Calculated properties

Q: What does r2SCAN with HSE06 band edges give for TiRe on Ge(001) (remark: this method failed its lab check)?
A: The φBn is 0.50 eV and the φBp is 0.15 eV.

Task: estimate the hybrid DFT (HSE06) result for C14H8O2 (P21/c).
Answer: computed minimum direct band gap 2.93 eV and computed band gap with SOC 2.70 eV

Q: What does DFT-PBEsol give for a neutral bromine self-interstitial in thallium indium bismuth bromide (Tl2InBiBr6) (R3) (30-atom cell)?
A: The computed width of the largest electronic gap close to EF is 1.092 eV and the computed ε(lowest unoccupied) − ε(highest occupied) is 0.000 eV.

Q: What does DFT (r2SCAN) give for a neutral missing titanium atom in a sheet of titanium zirconium molybdenum selenide (Ti2ZrMoSe8) (24-atom cell, from the pure elements)?
A: The defect formation energy is 5.55 eV.

Q: What does DFT (r2SCAN) give for sodium palladium germanide (NaPd2Ge2) (I4/mmm)?
A: The resistivity–mean free path product along the worst axis is 13.6 ×10⁻¹⁶ Ω m².

Task: estimate the r2SCAN+rVV10 result for the Nb2C(01−12)/La(001) interface.
Answer: interfacial cleavage energy 2.74 J/m2, min(W_sep, 2γ_metal) 1.68 J/m2, Young–Dupré contact angle 0 deg and interface distance d_int 2.01 Å

Q: What does DFT (r2SCAN) give for the La-Ag-Al compound La3Ag3Al8 (Immm)?
A: The colour parameter L* is 82, the a* (CIELAB colour) is -2, the b* coordinate in CIELAB colour space is -1 and the metric chroma C*ab is 2.

Task: estimate the DFT (r2SCAN) result for the La-Zn-Ga compound LaZn2Ga4 (Cmmm).
Answer: shear modulus 28.3 GPa, E 75.1 GPa, negative ratio of transverse to axial strain 0.33, mass density 6.81 g/cm^3, K 72.5 GPa and AU 0.80

Task: estimate the r2SCAN+SOC result for conduction electrons in AsBiCd2O6 (Cmc21).
Answer: thermopower at 900 K for a doping level of 1e+18 cm⁻³ -696 μV/K, thermopower at 900 K for a doping level of 1e+19 cm⁻³ -498 μV/K, thermopower at 900 K for a doping level of 1e+20 cm⁻³ -300 μV/K and thermopower at 900 K for a doping level of 1e+21 cm⁻³ -101 μV/K

Task: estimate the DFT (r2SCAN) result for scandium cobalt silicide (ScCo3Si2) (P6/mmm).
Answer: mass density 6.12 g/cm^3, energy above the convex hull of competing phases 32 meV/atom, cohesive energy Ec 5.16 eV per atom and Fermi-level density of states 0.41 per eV per atom

Q: What does r2SCAN+rVV10 give for the In-Al-Bi compound In3AlBi4 (P-43m)?
A: The heat of formation is 0.06 eV per atom.

Task: estimate the rMS-RPBEl result for CoGeNi3Pt2Si5 (Pmm2).
Answer: computed VBM–CBM gap 0.00 eV